DFT results

| crystal | space group | method | remark | result |
|---|---|---|---|---|
| NaSr2MgRe2O9 | P4/mmm | r2SCAN | - | magnetic moment 0.00 μB/formula unit |
| ScNb4 | P4/nmm | PBE | - | net magnetic moment per formula unit 0.00 μB |
| BiTeS3 | P21/m | r2SCAN+rVV10 | - | net moment per formula unit 0.00 μB |
| K2LiNiF6 | Fm-3m | PBE+U | - | magnetic moment 0.00 μB/formula unit |
| Ag24S8BrF7 | R3 | r2SCAN | - | total spin moment per formula unit 0.00 μB |
| Co3Zn4 | I4/mmm | r2SCAN | - | total spin moment per formula unit 5.01 μB |
| BaNiGa | Pnma | r2SCAN | - | magnetic moment 0.00 μB per formula unit |
| Zr3Sn | Pm-3m | r2SCAN | - | net moment 0.00 μB per formula unit |
| Na2Ni3F8 | C2/m | r2SCAN+U | - | total magnetic moment per formula unit 6.00 μB |
| C36H22Br3N10 | P-1 | HSE06+D3(BJ) | another spin order may be lower | magnetic moment 1.00 μB per formula unit |
| Cr3Si-type Mo3Si | - | r2SCAN | - | magnetic moment 0.00 μB per formula unit |
| RuNi5 | Amm2 | HSE06 | another spin order may be lower | total magnetic moment 6.14 μB/formula unit |
| TaMnB2 | Amm2 | r2SCAN | another spin order may be lower | total spin moment per formula unit 2.23 μB |
| Sr2OsRhO6 | R-3 | PBEsol | another spin order may be lower | magnetic moment per formula unit 2.65 μB |
| Ni5Cu2Zn2 | P-1 | r2SCAN | - | net moment 1.56 μB per formula unit |
| NbRuBi | F-43m | HSEsol | - | net moment 0.00 μB per formula unit |
| Nb3WCo2 | P4/mmm | r2SCAN+rVV10 | another spin order may be lower | net magnetic moment 3.31 μB/formula unit |
| ZrNb3O6 | R-3 | r2SCAN | - | total magnetic moment 0.00 μB per formula unit |
| RhSn3 | Cmce | r2SCAN | - | magnetic moment 0.00 μB/formula unit |
| GeS | P21/c | r2SCAN+rVV10 | - | magnetic moment 0.00 μB/formula unit |
| Ge2MoCrTe6 | R3 | PBE+D3(BJ) | another spin order may be lower | magnetic moment per formula unit 5.22 μB |
| CsRbSe2 | P-62m | r2SCAN+rVV10 | - | magnetic moment per formula unit 0.00 μB |
| U3Ni2Si7 | Pm | r2SCAN | - | magnetic moment 0.00 μB per formula unit |
| Ba2CeSnO6 | C2/m | r2SCAN | - | magnetic moment per formula unit 0.00 μB |
| CoO2 | P-31m | r2SCAN+U+rVV10 | - | total spin moment 0.00 μB per formula unit |
| CaAu4ZnIn | I-4m2 | MS2 | - | magnetic moment 0.00 μB per formula unit |
| Y2TiN | Immm | r2SCAN | - | total spin moment 0.00 μB per formula unit |
| ReAu3Cu | C2/c | HSE12s | another spin order may be lower | magnetic moment 2.77 μB/formula unit |
| Li24RhNb7O32 | Cm | r2SCAN | the magnetic order is undecided | total magnetic moment 2.00 μB per formula unit |
| InGaSe3 | P3m1 | r2SCAN+rVV10 | - | magnetic moment 0.00 μB per formula unit |
| Ba2Y2Sc6Zn2In2O3 | I4/mmm | r2SCAN | the magnetic order is undecided | total magnetic moment 1.88 μB per formula unit |
| Hf3WOs4 | I4/mmm | r2SCAN | - | net magnetic moment 0.00 μB per formula unit |